Simulation summary

Within HSE06 with spin-orbit coupling, CdAlSbTe [Pca21, #29] is found to have an Eg,dir − Eg (HSE06+SOC) of 0.00 eV and a decrease in the HSE06 bandgap on including SOC of 0.23 eV.
Within DFT-HSE06, stannite Cu2HgGeTe4 is found to have a computed minimum vertical gap between the valence and conduction bands of 0.37 eV.
Within r2SCAN+rVV10, Al0.82Hf0.18O0.67N0.62 glass (remark: a learned potential made the glass) is found to have a specific heat capacity in the harmonic approximation at 500 K of 0.650 J/g·K and a specific heat capacity in the harmonic approximation at 600 K of 0.684 J/g·K.
Within r2SCANh, Zn3ZrTi2N6 [Cc] is found to have a formation enthalpy of -1.1 eV/atom.
A (100)-oriented surface of ordered GaAs0.25P0.75 [P-43m, #215] (top layer half a plane of Ga, then AsP, from the bulk band edges) was studied in DFT-r2SCAN, where its E_vac − E_CBM equals 3.4 eV.
Within DFT-r2SCAN, Sc2Zr2CBi2 [I4/mmm] is found to have a wavelength of the dip in reflectivity of 700 nm and a reflectance at the dip of 36 %.
Within DFT-r2SCAN, Sc3Pt2Sn3 [P-62m, #189] is found to have a formation enthalpy of -1.0 eV/atom.
Sr2CuO2Br [R-3m, #166] was studied in DFT-r2SCAN, where its EFG tensor eigenvalue Vzz for Br equals 4.67 ×10²¹ V/m², its η of the EFG at Br equals 0.00, its Br quadrupolar coupling magnitude equals 34.8 MHz and its highest Br NQR frequency equals 17.4 MHz.